First-principles data

Ba2CuGeSi2 in Imm2, spin-orbit: if heavy by r2SCAN → phonon-limited resistivity at 300 K along the most conductive direction (r2SCAN, with any spin-orbit correction) 42.76 micro-ohm cm, maximum-to-minimum directional resistivity ratio from r2SCAN with any spin-orbit coupling correction 8.15, Ziman resistivity ρ_e-ph at T = 77 K (r²SCAN plus SOC correction, if any) 16.84 micro-ohm cm, r2SCAN phonon-limited temperature coefficient of resistivity α at 300 K with any correction for spin-orbit coupling 0.355 % per K, electron Drude lifetime τ_D at T = 300 K from r2SCAN, with spin–orbit correction if any 6.9 fs, ħω_p (r2SCAN, incl. any SOC correction) 2.79 eV
Sr4Zn3Si5 in P-6m2 by r2SCAN → phonon-limited resistivity at 300 K along the most conductive direction (r2SCAN, with any spin-orbit correction) 44.68 micro-ohm cm